Q: What does r²SCAN give for CoLaN3 (space group C2/m, no. 12) (temperature: 900, carriers: electrons, doping: 19)?
A: The AMSET-calculated n-type mobility at 900 K along the axis with the second-highest mobility is 1 cm2/V·s, the Fröhlich scattering fraction for electrons in the impurity-free crystal at 900 K is 95 %, the intrinsic electron–polar-phonon scattering rate at 900 K is 429.9 per ps, the AMSET carrier mobility at an n-type doping level of 10¹⁹ cm⁻³ and T = 900 K is 1 cm2/V·s, the electrical conductivity at an electron concentration of 10¹⁹ cm⁻³ and 900 K (AMSET) is 2 S/cm and the AMSET power factor at 900 K and optimal electron doping along the most favourable axis is 9.0 μW/(cm K²).